Calculated properties

r2SCAN predicts that orthorhombic Hf3NbMn4 (#47) has a computed band-gap energy (incl. SOC) of 0.00 eV.
r2SCAN gives orthorhombic Eu4PdPt3 (#25) a computed band-gap energy (incl. SOC) of 0.00 eV.
r2SCAN predicts that tetragonal HfPd12Sn3 (#123) has a computed band-gap energy (incl. SOC) of 0.00 eV.
r2SCAN predicts that Y2IrPtSi4 (Amm2) has a computed band-gap energy (incl. SOC) of 0.00 eV.
r2SCAN predicts that rhombohedral ScAm6O12 (#148) has a computed band-gap energy (incl. SOC) of 0.00 eV.
HSE06 predicts that a randomly substituted solid solution of La2Sn1.5Zr0.5O7 (#227) has a computed band-gap energy (incl. SOC) of 4.90 eV.
r2SCAN gives tetragonal Sc2MnPt9 (#123) a computed band-gap energy (incl. SOC) of 0.00 eV.
HSE06 gives a randomly substituted solid solution of Y2O2.812Se0.188 (#206) a computed band-gap energy (incl. SOC) of 4.17 eV.